First-principles data

Task: estimate the r²SCAN result for Rh5TiMg2B2 (P4/mbm).
Answer: relative increase in electrical resistivity with temperature at 300 K 0.39 % per K, electrical resistivity at 77 K 1.9 μΩ·cm, resistivity of a 8 nm nanowire along the most favorable of the three axes at 300 K 14 μΩ·cm, 300 K current-weighted mean free path of conduction electrons 17 nm, Drude scattering time τ at 300 K 27 fs and electronic thermal conductivity κe at 300 K estimated using the Wiedemann-Franz law 50 W/(m K)

Task: estimate the r²SCAN result for Sc6SiS5 (C2/m).
Answer: relative increase in electrical resistivity with temperature at 300 K 0.38 % per K, electrical resistivity at 77 K 2.6 μΩ·cm, resistivity of a 8 nm nanowire along the most favorable of the three axes at 300 K 42 μΩ·cm, 300 K current-weighted mean free path of conduction electrons 6.1 nm, Drude scattering time τ at 300 K 9.5 fs and electronic thermal conductivity κe at 300 K estimated using the Wiedemann-Franz law 31 W/(m K)

Task: estimate the r²SCAN result for LaNi2GeAs (P4/nmm).
Answer: relative increase in electrical resistivity with temperature at 300 K 0.35 % per K, electrical resistivity at 77 K 4.6 μΩ·cm, resistivity of a 8 nm nanowire along the most favorable of the three axes at 300 K 37 μΩ·cm, 300 K current-weighted mean free path of conduction electrons 6.4 nm, Drude scattering time τ at 300 K 9.9 fs and electronic thermal conductivity κe at 300 K estimated using the Wiedemann-Franz law 29 W/(m K)

Q: What does PBEsol + spin-orbit coupling give for BiBa2 (I4/mmm)?
A: The relative increase in electrical resistivity with temperature at 300 K is 0.34 % per K, the electrical resistivity at 77 K is 46 μΩ·cm, the resistivity of a 8 nm nanowire along the most favorable of the three axes at 300 K is 170 μΩ·cm, the 300 K current-weighted mean free path of conduction electrons is 2.6 nm, the Drude scattering time τ at 300 K is 7.7 fs and the electronic thermal conductivity κe at 300 K estimated using the Wiedemann-Franz law is 3.8 W/(m K).